Simulation summary

r²SCAN + spin-orbit coupling run on LiSrBS3 (Pnma), holes finished: highest power factor over relaxation time (300 K) = 21 ×10¹⁰ W/(m K² s), highest power factor over relaxation time (600 K) = 36 ×10¹⁰ W/(m K² s), highest power factor over relaxation time (900 K) = 41 ×10¹⁰ W/(m K² s)
HSE06 + spin-orbit coupling run on AgZn2GaSe4 (Pm), electrons finished: highest power factor over relaxation time (300 K) = 1.5 ×10¹⁰ W/(m K² s), highest power factor over relaxation time (600 K) = 3.9 ×10¹⁰ W/(m K² s), highest power factor over relaxation time (900 K) = 7.3 ×10¹⁰ W/(m K² s)
r²SCAN + spin-orbit coupling run on CdI2-type magnesium chloride, conduction electrons finished: highest power factor over relaxation time (300 K) = 2.6 ×10¹⁰ W/(m K² s), highest power factor over relaxation time (600 K) = 7.2 ×10¹⁰ W/(m K² s), highest power factor over relaxation time (900 K) = 13 ×10¹⁰ W/(m K² s)
HSE06 + spin-orbit coupling run on CsCuZrSe3 (No. 63), p-type transport finished: highest power factor over relaxation time (300 K) = 5.6 ×10¹⁰ W/(m K² s), highest power factor over relaxation time (600 K) = 12 ×10¹⁰ W/(m K² s), highest power factor over relaxation time (900 K) = 20 ×10¹⁰ W/(m K² s)
r²SCAN + spin-orbit coupling run on cubic zirconium oxysulfide, p-type transport finished: highest power factor over relaxation time (300 K) = 9.3 ×10¹⁰ W/(m K² s), highest power factor over relaxation time (600 K) = 28 ×10¹⁰ W/(m K² s), highest power factor over relaxation time (900 K) = 44 ×10¹⁰ W/(m K² s)
HSE06 + spin-orbit coupling run on AlAsS3 (No. 12), conduction electrons finished: highest power factor over relaxation time (300 K) = 19 ×10¹⁰ W/(m K² s), highest power factor over relaxation time (600 K) = 44 ×10¹⁰ W/(m K² s), highest power factor over relaxation time (900 K) = 68 ×10¹⁰ W/(m K² s)
HSE06 + spin-orbit coupling run on ZnO (zinc oxide) (No. 156), p-type transport finished: highest power factor over relaxation time (300 K) = 13 ×10¹⁰ W/(m K² s), highest power factor over relaxation time (600 K) = 35 ×10¹⁰ W/(m K² s), highest power factor over relaxation time (900 K) = 57 ×10¹⁰ W/(m K² s)
HSE06 + spin-orbit coupling run on Ca(OH)2 (P-3m1), holes finished: highest power factor over relaxation time (300 K) = 19 ×10¹⁰ W/(m K² s), highest power factor over relaxation time (600 K) = 49 ×10¹⁰ W/(m K² s), highest power factor over relaxation time (900 K) = 69 ×10¹⁰ W/(m K² s)
r²SCAN + spin-orbit coupling run on ordered GeSe0.75S0.25 (No. 31), conduction electrons (remark: The undoped crystal's own electrons and holes change the coefficient by 10 μV/K or more up to 10¹⁸ per cm³ at 900 K, and the second set's often at heavier doping and lower temperature too. Those values hang on the gap, and on giving electrons and holes the same relaxation time. r2SCAN usually makes a gap too narrow. HSE06 gives these bands a gap of 1.11 eV) finished: highest power factor over relaxation time (300 K) = 19 ×10¹⁰ W/(m K² s), highest power factor over relaxation time (600 K) = 60 ×10¹⁰ W/(m K² s), highest power factor over relaxation time (900 K) = 110 ×10¹⁰ W/(m K² s)
HSE06 + spin-orbit coupling run on BaZnBi2 (No. 139), p-type transport finished: highest power factor over relaxation time (300 K) = 14 ×10¹⁰ W/(m K² s), highest power factor over relaxation time (600 K) = 25 ×10¹⁰ W/(m K² s), highest power factor over relaxation time (900 K) = 24 ×10¹⁰ W/(m K² s)
r²SCAN + spin-orbit coupling run on tetragonal strontium hafnate, conduction electrons finished: highest power factor over relaxation time (with a coefficient of at least 100 microvolt per K, 300 K) = 6.2 ×10¹⁰ W/(m K² s), highest power factor over relaxation time (with a coefficient of at least 100 microvolt per K, 600 K) = 26 ×10¹⁰ W/(m K² s)
HSE06 + spin-orbit coupling run on indium β-alumina (InAl11O17), conduction electrons finished: highest power factor over relaxation time (300 K) = 14 ×10¹⁰ W/(m K² s), highest power factor over relaxation time (600 K) = 21 ×10¹⁰ W/(m K² s), highest power factor over relaxation time (900 K) = 23 ×10¹⁰ W/(m K² s)
r²SCAN + spin-orbit coupling run on YCuMgTe3 (No. 11), p-type transport (remark: The undoped crystal's own electrons and holes change the coefficient by 10 μV/K or more up to 10¹⁸ per cm³ at 600 K and up to 10¹⁹ at 900 K, and the second set's often at heavier doping and lower temperature too. Those values hang on the gap, and on giving electrons and holes the same relaxation time. r2SCAN usually makes a gap too narrow. HSE06 gives these bands a gap of 0.88 eV) finished: highest power factor over relaxation time (300 K) = 5.7 ×10¹⁰ W/(m K² s), highest power factor over relaxation time (600 K) = 14 ×10¹⁰ W/(m K² s), highest power factor over relaxation time (900 K) = 20 ×10¹⁰ W/(m K² s)
r²SCAN + spin-orbit coupling run on HfPN3 (No. 15), p-type transport finished: highest power factor over relaxation time (300 K) = 6.5 ×10¹⁰ W/(m K² s), highest power factor over relaxation time (600 K) = 18 ×10¹⁰ W/(m K² s), highest power factor over relaxation time (900 K) = 28 ×10¹⁰ W/(m K² s)
HSE06 + spin-orbit coupling run on ZnGa2SiAs4 (No. 121), conduction electrons finished: highest power factor over relaxation time (300 K) = 17 ×10¹⁰ W/(m K² s), highest power factor over relaxation time (600 K) = 59 ×10¹⁰ W/(m K² s), highest power factor over relaxation time (900 K) = 110 ×10¹⁰ W/(m K² s)
r²SCAN + spin-orbit coupling run on YAg3Te3 (R-3), holes finished: highest power factor over relaxation time (300 K) = 6.4 ×10¹⁰ W/(m K² s), highest power factor over relaxation time (600 K) = 19 ×10¹⁰ W/(m K² s), highest power factor over relaxation time (900 K) = 32 ×10¹⁰ W/(m K² s)
r²SCAN + spin-orbit coupling run on WO3 (Pbcm), holes finished: highest power factor over relaxation time (300 K) = 28 ×10¹⁰ W/(m K² s), highest power factor over relaxation time (600 K) = 59 ×10¹⁰ W/(m K² s), highest power factor over relaxation time (900 K) = 84 ×10¹⁰ W/(m K² s)
HSE06 + spin-orbit coupling run on Y4Te2SeS4 (No. 12), conduction electrons finished: highest power factor over relaxation time (300 K) = 33 ×10¹⁰ W/(m K² s), highest power factor over relaxation time (600 K) = 59 ×10¹⁰ W/(m K² s), highest power factor over relaxation time (900 K) = 72 ×10¹⁰ W/(m K² s)
HSE06 + spin-orbit coupling run on ordered Cd0.75Zn0.25O (No. 31), p-type transport finished: highest power factor over relaxation time (300 K) = 11 ×10¹⁰ W/(m K² s), highest power factor over relaxation time (600 K) = 33 ×10¹⁰ W/(m K² s), highest power factor over relaxation time (900 K) = 52 ×10¹⁰ W/(m K² s)
HSE06 + spin-orbit coupling run on TlPt2Se3 (No. 164), conduction electrons finished: highest power factor over relaxation time (300 K) = 28 ×10¹⁰ W/(m K² s), highest power factor over relaxation time (600 K) = 63 ×10¹⁰ W/(m K² s), highest power factor over relaxation time (900 K) = 84 ×10¹⁰ W/(m K² s)
HSE06 + spin-orbit coupling run on Ba2SrB6O12 (R-3c), electrons finished: highest power factor over relaxation time (300 K) = 3.2 ×10¹⁰ W/(m K² s), highest power factor over relaxation time (600 K) = 9.1 ×10¹⁰ W/(m K² s), highest power factor over relaxation time (900 K) = 15 ×10¹⁰ W/(m K² s)
r²SCAN + spin-orbit coupling run on CuAu-ordered InAlAs2 (P-4m2), holes finished: highest power factor over relaxation time (300 K) = 7.8 ×10¹⁰ W/(m K² s), highest power factor over relaxation time (600 K) = 29 ×10¹⁰ W/(m K² s), highest power factor over relaxation time (900 K) = 59 ×10¹⁰ W/(m K² s)
HSE06 + spin-orbit coupling run on Ag3CuIn4Te8 (No. 81), p-type transport finished: highest power factor over relaxation time (300 K) = 5.3 ×10¹⁰ W/(m K² s), highest power factor over relaxation time (600 K) = 14 ×10¹⁰ W/(m K² s), highest power factor over relaxation time (900 K) = 23 ×10¹⁰ W/(m K² s)
r²SCAN + spin-orbit coupling run on LaPdScTe3 (P21/m), holes (remark: The undoped crystal's own electrons and holes change the coefficient by 10 μV/K or more up to 10²⁰ per cm³ at 300 K, up to 10²⁰ at 600 K and up to 10²⁰ at 900 K, and the second set's often at heavier doping and lower temperature too. Those values, of which some even have their sign reversed, hang on the overlap, and on giving electrons and holes the same relaxation time. r2SCAN can close a real gap. HSE06 gives these bands no gap) finished: highest power factor over relaxation time (300 K) = 1.5 ×10¹⁰ W/(m K² s), highest power factor over relaxation time (600 K) = 2.2 ×10¹⁰ W/(m K² s), highest power factor over relaxation time (900 K) = 2.7 ×10¹⁰ W/(m K² s)
r²SCAN + spin-orbit coupling run on InF3 (indium fluoride) (No. 221), p-type transport finished: highest power factor over relaxation time (300 K) = 54 ×10¹⁰ W/(m K² s), highest power factor over relaxation time (600 K) = 74 ×10¹⁰ W/(m K² s), highest power factor over relaxation time (900 K) = 81 ×10¹⁰ W/(m K² s)
r²SCAN + spin-orbit coupling run on RbInTe2 (No. 140), p-type transport finished: highest power factor over relaxation time (with a coefficient of at least 100 microvolt per K, 300 K) = 6.8 ×10¹⁰ W/(m K² s)
HSE06 + spin-orbit coupling run on Li2PdF6 (P42/mnm), electrons finished: highest power factor over relaxation time (300 K) = 46 ×10¹⁰ W/(m K² s), highest power factor over relaxation time (600 K) = 50 ×10¹⁰ W/(m K² s), highest power factor over relaxation time (900 K) = 45 ×10¹⁰ W/(m K² s)
r²SCAN + spin-orbit coupling run on CsB3O5 (cesium triborate) (No. 19), p-type transport (remark: The holes are so heavy that they may hop rather than move in bands, which the calculation assumes) finished: highest power factor over relaxation time (300 K) = 5.3 ×10¹⁰ W/(m K² s), highest power factor over relaxation time (600 K) = 6.4 ×10¹⁰ W/(m K² s), highest power factor over relaxation time (900 K) = 6.4 ×10¹⁰ W/(m K² s)
HSE06 + spin-orbit coupling run on SrYAgTe2Se (No. 63), conduction electrons finished: highest power factor over relaxation time (300 K) = 3.5 ×10¹⁰ W/(m K² s), highest power factor over relaxation time (600 K) = 11 ×10¹⁰ W/(m K² s), highest power factor over relaxation time (900 K) = 21 ×10¹⁰ W/(m K² s)
HSE06 + spin-orbit coupling run on CoSbP (No. 14), conduction electrons finished: highest power factor over relaxation time (300 K) = 22 ×10¹⁰ W/(m K² s), highest power factor over relaxation time (600 K) = 57 ×10¹⁰ W/(m K² s), highest power factor over relaxation time (900 K) = 89 ×10¹⁰ W/(m K² s)
r²SCAN + spin-orbit coupling run on Be2SnGeP4 (No. 82), conduction electrons finished: highest power factor over relaxation time (300 K) = 7.9 ×10¹⁰ W/(m K² s), highest power factor over relaxation time (600 K) = 32 ×10¹⁰ W/(m K² s), highest power factor over relaxation time (900 K) = 68 ×10¹⁰ W/(m K² s)
r²SCAN + spin-orbit coupling run on Bi2Te3-type indium(III) telluride (No. 166), p-type transport (remark: The undoped crystal's own electrons and holes change the coefficient by 10 μV/K or more up to 10²¹ per cm³ at 300 K, up to 10²¹ at 600 K and up to 10²¹ at 900 K, and the second set's often at heavier doping and lower temperature too. Those values hang on the overlap, and on giving electrons and holes the same relaxation time. r2SCAN can close a real gap. HSE06 gives these bands no gap) finished: highest power factor over relaxation time (300 K) = 0.20 ×10¹⁰ W/(m K² s), highest power factor over relaxation time (600 K) = 0.32 ×10¹⁰ W/(m K² s)